DFT results

tetragonal Ti3RhPt2 (space group P4/mmm) by r²SCAN -> bulk modulus B0 208 GPa
orthorhombic AuSn3As2 (space group Immm) by r²SCAN -> bulk modulus B0 71 GPa
hexagonal LaFe3Si2 (space group P6_3/mmc) by r²SCAN -> bulk modulus B0 114 GPa
monoclinic PdPtIn (space group C2/m) by r²SCAN -> bulk modulus B0 169 GPa